{"compound": "IrSiTe", "space_group": "P21/c", "method": "r2SCAN shifted to the HSE06 gap", "refractive index at 589 nm nearly normal to the ab plane": 4.53, "n (λ = 589 nm, E at 10° to a)": 4.93, "refractive index n along [010] at λ = 589 nm": 5.14}
{"compound": "hexagonal BaNiO₃ (10-10) covered by trigonal GaPO₄ (10-10)", "method": "r2SCAN+rVV10 with HSE06 band edges", "VBO (GaPO₄ relative to BaNiO₃) [eV]": -1.76, "CBO (GaPO₄ relative to BaNiO₃) [eV]": 1.75}
{"compound": "KCuAlF6", "space_group": "Pnma", "system": "(001) surface, ending in 2 F over F, from the bulk band edges", "method": "HSE06", "VBM depth below vacuum [eV]": 9.48}
{"compound": "amorphous Ge50Se38Te12", "method": "r2SCAN+rVV10", "remark": "a learned potential made the glass; this method failed its lab check; its conductivities tend to be low", "Allen-Feldman thermal conductivity at 600 K [W/(m K)]": 0.200}